Computed values

| compound | symmetry | system | method | result | experiment |
|---|---|---|---|---|---|
| intermetallic Pd₂MnGa | I4/mmm | - | r²SCAN | magnetic moment 1.1 Bohr magnetons per atom | - |
| HfCuGeP | P4/nmm | - | r²SCAN | calculated electronic band gap 0.0 eV | - |
| ScVH4 | I41/amd | - | r²SCAN | maximum atomic magnetic moment μ_max 1.41 Bohr magnetons; J_s 0.46 T; magnitude of the spin polarization at the Fermi level 22 %; energy by which FM order is favored over the best competing order 67 meV per magnetic atom | - |
| LiFe₂AsO₆ | R3 | - | r2SCAN+U | maximum atomic magnetic moment μ_max 3.93 Bohr magnetons; J_s 0.00 T; energy by which FM order is favored over the best competing order -95 meV per magnetic atom | - |
| Ga₃As₂Sb | P3m1 | Se on the As site (site 1 of 2), 1-in-8 replacement | revTPSS | calculated energy gap between occupied and unoccupied states 0.000 eV | - |
| intermetallic FeNi₂Pt | I4/mmm | - | r2SCAN+rVV10 | maximum atomic magnetic moment μ_max 3.25 Bohr magnetons; J_s 1.22 T; magnitude of the spin polarization at the Fermi level 66 %; energy by which FM order is favored over the best competing order 103 meV per magnetic atom | - |
| UNiSb₂ (uranium nickel antimonide) | P4/nmm | - | r2SCAN+rVV10 | magnetic moment 0.0 Bohr magnetons per atom | - |
| spinel LiCo₂O₄ | - | j: 0.65, double counting: following, kelvin: 600 | PBEsol+DMFT at 600 K with J = 0.65 eV, paramagnetic | energy gap from paramagnetic DMFT 0.0 eV; DMFT mass enhancement 1.7; Sommerfeld coefficient γ per formula unit from DMFT 35.1 mJ/(mol K²); largest PM-state long-lived site magnetic moment along one axis calculated with DMFT 0.4 Bohr magnetons; largest equal-time local moment along one axis in DMFT 1.29 Bohr magnetons | - |
| NaPb | P4/mmm | - | GGA-PBEsol | elastic Debye temperature θ_D 161.5 K | - |
| intermetallic FeNi₂ | I4/mmm | - | MACE-MPA-0 (machine-learned potential) | energy difference ΔE with respect to the Cmmm phase 15.15 meV per atom | - |
| cubic Cu₂S | - | - | r²SCAN | ρ_calc 6.26 g/cm3; energy above the convex hull of competing phases 97 meV per atom; cohesive energy 3.71 eV/atom; D(E_F) 0.01 per eV per atom | density 5.6 g/cm³ (β, cubic CaF2 type); Cu2S (phase not stated): cohesive energy 3.55 eV per atom (heats of formation) |
| Li2CrO3 | C2/c | double counting: following, kelvin: 600 | PBEsol+DMFT at 600 K | magnetic-ion contribution to the states at the poorer edge of that gap 66 % | - |